| formula | theory | remark | result |
|---|---|---|---|
| AuSn(10-11)/ScPt(111) interface | r²SCAN+rVV10 | - | work of separation per unit area 2.57 J/m^2; shortest nearest-neighbour distance across the interface 2.72 Å; work function difference (film minus the substrate) 1.86 eV |
| GaSb(110)/CuGaO$_{2}$(01-12) interface | r²SCAN+rVV10 | - | work of separation per unit area 0.791 J/m^2; shortest nearest-neighbour distance across the interface 2.00 Å; interface dipole barrier -0.0336 eV |
| P63/mmc PdTe(10-11) on Cmcm NbB(010) | r²SCAN+rVV10 | - | work of separation per unit area 3.63 J/m^2; shortest nearest-neighbour distance across the interface 2.31 Å; work function difference (film minus the substrate) 0.868 eV |
| Al(100)/MoP$_{2}$(010) interface | r²SCAN+rVV10 | - | work of separation per unit area 1.60 J/m^2; shortest nearest-neighbour distance across the interface 2.36 Å; work function difference (film minus the substrate) -0.64 eV |
| Fm-3m Na2Te(110) on R-3m KPrS2(10-14) | r²SCAN+rVV10 | - | work of separation per unit area 0.38 J/m^2; shortest nearest-neighbour distance across the interface 2.76 Å; interface dipole barrier 0.20 eV |
| Ta(110) on a polar orthorhombic hafnia-structured HfO$_{2}$(210) substrate | r²SCAN+rVV10 | this method failed a lab check: a work of adhesion's change between two substrates | interface separation energy 1.88 J/m^2; min(W$_{sep}$, 2γ_metal) 1.88 J/m^2; equilibrium contact angle 110 degrees |
| NbIr$_{3}$(111)/Sb(0001) interface, coincidence cell 2 | r²SCAN+rVV10 | - | work of separation per unit area 2.06 J/m^2; shortest nearest-neighbour distance across the interface 2.54 Å; work function difference (film minus the substrate) 0.955 eV |
| TiAl(101)/CaAl$_{4}$O$_{7}$(110) interface | r²SCAN+rVV10 | this method failed a lab check: work of separation | work of separation per unit area 1.96 J/m^2 |
| Sn(100) on an Al-terminated Ta$_{2}$AlC(0001) substrate | r²SCAN+rVV10 | - | interface separation energy 1.83 J/m^2; min(W$_{sep}$, 2γ_metal) 1.19 J/m^2; equilibrium contact angle 0 degrees; separation between the metal and substrate slabs 2.50 Å |
| MgS(100)/Sr$_{2}$Si(001) interface | r²SCAN+rVV10 | - | work of separation per unit area 0.639 J/m^2; shortest nearest-neighbour distance across the interface 2.63 Å; interface dipole barrier 0.919 eV |
| Pm-3m MgPd(110) on Fm-3m Al(110), fit 3 | r²SCAN+rVV10 | - | work of separation per unit area 2.27 J/m^2; shortest nearest-neighbour distance across the interface 2.42 Å; work function difference (film minus the substrate) 0.0229 eV |
| Fm-3m ErAs(100) on I-4 ZnIn2Te4(100) | r²SCAN+rVV10 | this method failed a lab check: work of separation | work of separation per unit area 0.34 J/m^2 |
| WO$_{3}$(001)/BiGaO$_{3}$(001) interface | r²SCAN+rVV10 | - | work of separation per unit area 1.43 J/m^2; shortest nearest-neighbour distance across the interface 2.01 Å; interface dipole barrier 0.16 eV |
| Ir(111) on TaN(10−10) (tungsten carbide structure) | r²SCAN+rVV10 | this method failed its lab check | interface separation energy 2.88 J/m^2; min(W$_{sep}$, 2γ_metal) 2.88 J/m^2; equilibrium contact angle 91 degrees |
| Mg(10-10)/Zr(10-10) interface, coincidence cell 2 | r²SCAN+rVV10 | - | work of separation per unit area 2.15 J/m^2; shortest nearest-neighbour distance across the interface 2.90 Å; work function difference (film minus the substrate) -0.269 eV |
| AlF$_{3}$(0001)/CsS(011) interface | r²SCAN+rVV10 | - | work of separation per unit area 0.16 J/m^2; shortest nearest-neighbour distance across the interface 3.15 Å; interface dipole barrier 1.19 eV |
| Hf$_{5}$Si$_{3}$(10-10)/Gd$_{3}$NbO$_{7}$(100) interface | r²SCAN+rVV10 | this method failed a lab check: work of separation | work of separation per unit area 2.23 J/m^2 |
| Ge(110)/IrF$_{3}$(10-14) interface | r²SCAN+rVV10 | - | work of separation per unit area 2.87 J/m^2; shortest nearest-neighbour distance across the interface 1.91 Å; interface dipole barrier -2.82 eV |
| Dy$_{2}$O$_{2}$Te(101)/MoSe$_{2}$(0001) interface | r²SCAN+rVV10 | - | work of separation per unit area 0.529 J/m^2; shortest nearest-neighbour distance across the interface 3.05 Å; interface dipole barrier -1.35 eV |
| InSb(110)/CdZnTe$_{2}$(100) [zincblende (110)] interface, coincidence cell 3 | r²SCAN+rVV10 | - | work of separation per unit interface area 0.41 J/m^2; smallest atom-to-atom distance between the two slabs 2.55 Å; interface dipole potential step -0.16 eV |
| P42/mnm FeF2(110) on P21/c TaON(11-1) | r²SCAN+rVV10 | - | work of separation per unit area 1.88 J/m^2; shortest nearest-neighbour distance across the interface 1.95 Å; interface dipole barrier 0.246 eV |
| P63/mmc NiSb(10-10) on Fm-3m CoSi2(110) | r²SCAN+rVV10 | - | work of separation per unit area 1.86 J/m^2; shortest nearest-neighbour distance across the interface 2.31 Å; work function difference (film minus the substrate) -0.242 eV |
| HfW$_{2}$(100)/tetragonal YSi$_{2}$(001) interface | r²SCAN+rVV10 | - | work of separation per unit area 5.09 J/m^2; shortest nearest-neighbour distance across the interface 2.41 Å; work function difference (film minus the substrate) -0.37 eV |
| TiAl$_{3}$(112)/Pd$_{4}$Se(001) interface | r²SCAN+rVV10 | - | work of separation per unit area 4.39 J/m^2; shortest nearest-neighbour distance across the interface 2.40 Å; work function difference (film minus the substrate) -0.595 eV |